Calculations on orthorhombic Ba3In4Bi4 (Immm) with r2SCAN+rVV10 yield a volume of the conventional unit cell (Z = 2) of 773.7 Å³. With AM05, we obtain for monoclinic K2YBiS4 (P2/m) a unit cell volume (Z = 1) of 212.1 Å³. Calculations on rhombohedral LaBO3 (R3m) with r²SCAN yield a unit-cell volume (hexagonal axes, Z = 3) of 183.3 Å³. Calculations on Sn3Si6C (Imm2) with HSE yield a cell volume V (20 atoms) of 432.9 Å³. Calculations on monoclinic Si4C (Cm) with PET-OMAD-S (machine-learned potential) yield a cell volume V of 314.2 Å³ and a number of formula units Z of 4. Calculations on trigonal LiCaAlF6 (P-31c) with AM05 yield a cell volume V of 212.8 Å³ and a number of formula units Z of 2. Calculations on Ca2MgCd3 (P63/mmc) with r²SCAN yield a unit cell volume of 305.5 Å³ and a number of atoms in the cell of 12. Calculations on rhombohedral ordered Sn3.5Si2.5C (R3m) with GGA-PBEsol yield a unit-cell volume (hexagonal axes, 42 atoms) of 990.6 Å³. Calculations on hexagonal Sn5Si (P-62m) with r²SCAN yield a conventional cell volume (Z = 1) of 151.1 Å³. Calculations on Hf3SnO8 (I-42m) with GGA-PBE yield a volume of the unit cell of 271.9 Å³ and a number of atoms in the cell of 24. With EAM (force field), we obtain for cubic Ta3W5 (Im-3m) a volume of the unit cell of 264.2 Å³ and a number of formula units Z of 2. Calculations on tetragonal Sr24Hf3VO32 (P4/mmm) with HSEsol yield a cell volume of 999.0 Å³ and a number of atoms in the cell of 60. Calculations on tetragonal YMg5SiH (P4/nmm) with r²SCAN yield a unit-cell volume (16 atoms) of 309.3 Å³. Calculations on rhombohedral Ba4MgSe5 (R-3m) with r²SCAN yield a conventional cell volume (hexagonal axes) of 993.2 Å³ and a number of atoms in the cell of 30. With r²SCAN, we obtain for rhombohedral PbMgF6 (R-3) a unit cell volume (hexagonal axes) of 329.8 Å³ and a number of atoms in the cell of 24. Calculations on trigonal Cd3Hg2Zn3S8 (P3m1) with r²SCAN yield a unit-cell volume of 372.4 Å³ and a number of formula units Z of 1. With r²SCAN, we obtain for triclinic Ca2(Se2O5)(SeO3) (P-1) a unit-cell volume (26 atoms) of 391.3 Å³ and a volume per atom of 15.05 Å³. With r²SCAN, we obtain for La6Rh3Pd (P21/m) a cell volume V (20 atoms) of 583.8 Å³ and a volume per atom of 29.19 Å³. With GGA-PBEsol, we obtain for rhombohedral Au4InGe (R3) a volume of the unit cell (hexagonal axes, Z = 3) of 332.5 Å³. Calculations on orthorhombic ZnAlF5 (Immm) with r2SCAN0 yield a conventional cell volume of 158.1 Å³ and a number of formula units Z of 2. With r²SCAN, we obtain for orthorhombic TiV2Sn (Ama2) a volume of the unit cell (16 atoms) of 255.0 Å³. With r²SCAN, we obtain for monoclinic CaGa2As2 (P2/m) a unit cell volume of 456.8 Å³ and a number of formula units Z of 4. With HSE, we obtain for trigonal RaInO6I (P312) a volume of the conventional unit cell of 150.2 Å³, a number of formula units Z of 1 and a volume per atom of 16.69 Å³. Calculations on orthorhombic Ag2HfSe3 (Imm2) with rev-vdW-DF2 yield a cell volume V (12 atoms) of 334.0 Å³.